crystal, space group, system, method, work function [eV]
AlMgPd4Sc2, "P4/mmm, tetragonal", "(001) facet, outermost layer 2 Pd, subsurface ScAl", r2SCAN meta-GGA, 4.59